Computed values

[DFT-PBEsol] Sn2Pb3S3Se2 (R-3m): unit cell volume (hexagonal axes, Z = 3) = 778.2 Å³, volume per atom = 25.94 Å³
[DFT-r2SCAN] LuAgSe2 (P212121): unit cell volume (16 atoms) = 383.4 Å³
[DFT-PBEsol] GeSb2Se2Te2 (Imm2, orthorhombic): unit cell volume = 411.5 Å³, number of atoms in the cell = 14
[MACE-MPA-0 (machine-learned potential)] Pt3Cd (Pm-3m, cubic): unit cell volume = 65.89 Å³, number of formula units Z = 1